Simulation summary

Calculations on Y₂MnZnC [P4/mmm] with DFT-r2SCAN yield an absorption of a small sphere in water (400 to 700 nm) of 18 μm²/μm³ and an absorption of a small sphere in water (700 to 1350 nm) of 6.8 μm²/μm³.

With DFT-r2SCAN, we obtain for a (110)-oriented surface of La₄As₂TeS [Imma] (9.2 Å film) a mean distance to the nearest neighbour of 2.988 Å, a distance between the film's outermost nuclei of 6.924 Å and a shortest distance between two atoms of 2.853 Å.

With DFT-r2SCAN, we obtain for Li₂ZnHfO₄ [I-4m2] a hole mass (in the ab plane) of 0.64 m_e.

Calculations on ScO₂ [P-1] with DFT-PBEsol yield a lowest optical phonon at the zone centre (negative if imaginary) of 91.86 cm⁻¹.